DFT results

When the KAs (010) (P2₁2₁2₁)/Bi₂O₂Se (112) (I4/mmm) interface is calculated with r²SCAN+rVV10, the W_sep is 0.63 J/m² and the smallest cross-interface atomic separation is 2.53 Å.